First-principles data

HSE06 gives the point defect Ce_{Tb} in Tb3WO9B in P63, #173 (remark: further charges may be stable; 4f levels left out) a (+/0) CTL above the VBM of 2.58 eV and a (+/0) CTL below the CBM of 2.28 eV.
r2SCAN predicts that Y3CuGa3Si2 in P-62m has a resistivity–mean free path product along the worst axis of 25.8 ×10⁻¹⁶ Ω m².
r2SCAN with HSE06 band edges predicts that the point defect Sr_{Ag} in AgCaP in P-62m, #189 has a (+/0) CTL above the VBM of 0.15 eV and a (+/0) CTL below the CBM of 0.01 eV.
HSE06 predicts that the point defect Fe_{Mg} in ordered Mg0.5Zn0.5Se in P-4m2, #115 has a (+/0) CTL above the VBM of 0.62 eV and a (+/0) CTL below the CBM of 2.32 eV.
r2SCAN predicts that FeRh7 in Fm-3m has a bulk modulus B of 265 GPa.
r2SCAN gives Na4MgGe2Se6 in C2 a convex hull distance ΔE_hull of 0.0 meV per atom, a cohesive energy of the solid of 3.28 eV per atom and a density of 3.87 g/cc.
r2SCAN+U gives K2Cu3FeF12 in P1 a minimum copper–fluorine bond distance d_min of 1.87 angstrom, a minimum iron–fluorine bond distance d_min of 1.90 angstrom and a minimum potassium–fluorine bond distance d_min of 2.71 angstrom.
r2SCAN+rVV10 predicts that SnGa4Se7 in Pc, #7 has an elastic stiffness C44 of 16.9 GPa, an elastic stiffness C55 of 11.0 GPa, an elastic stiffness C66 of 14.8 GPa, an elastic stiffness C15 of -0.2 GPa, an elastic stiffness C25 of -0.5 GPa and an elastic stiffness C35 of -4.1 GPa.
PET-OMat-S (machine-learned potential) gives L12 AlNi3 (uniaxially strained by +2% along [001]) a lowest zone-center optical phonon frequency (negative if imaginary) of 201.1 cm⁻¹.
r2SCAN+rVV10 gives Sn2BiTe in I41/amd a CIELAB lightness L* of 91, an a* of 0.00, a CIELAB b* (+ yellow, − blue) of -2 and a C* of 2.
HSE06 predicts that the (110) surface of Y2P4O13 in C2221, #20 (top layer O (out of YPO2), then O, YPO (out of YPO2) and O, from the bulk band edges) has a surface electron affinity (EA) of 1.84 eV.
HSE06 predicts that Cs2AuVS4 in Fddd has a calculated bandgap of 1.95 eV.
r2SCAN gives ordered Rb0.5K1.5ZnH4 in P-3m1, #164 an E_form of -0.27 eV per atom.
r2SCAN gives Cu2SrSeS in Cmcm, #63 a real part of the relative permittivity at 633 nm of 8.3 and an imaginary dielectric function ε2(633 nm) of 9.6.
r2SCAN+U gives K3Tl3NiF8 in R-3m a magnetic moment of 0.13 μB per atom.
r2SCAN+U+rVV10 predicts that Ti2CsCl7 in P21/m, #11 has a √⟨u_a²⟩ of Cs at 298 K of 0.174 angstrom, an RMS atomic displacement (Cs, b axis, 298 K) of 0.165 angstrom, a root-mean-square displacement of cesium along the c axis at 298 K of 0.160 angstrom, a √⟨u_a²⟩ of Ti at 298 K of 0.130 angstrom, an RMS atomic displacement (Ti, b axis, 298 K) of 0.114 angstrom and a root-mean-square displacement of titanium along the c axis at 298 K of 0.135 angstrom.